Calculated properties

We ran DFT-r2SCAN on Ba2AgZn2 [Amm2] and found that its 5p orbital population per Ba atom (occupied states) is 6.0, its mean energy of the filled barium 5p states measured from the Fermi level is -14.14 eV, its 4d orbital population per Ag atom (occupied states) is 9.9, its mean energy of the filled silver 4d states measured from the Fermi level is -5.12 eV, its 3d orbital population per Zn atom (occupied states) is 10 and its mean energy of the filled zinc 3d states measured from the Fermi level is -7.34 eV.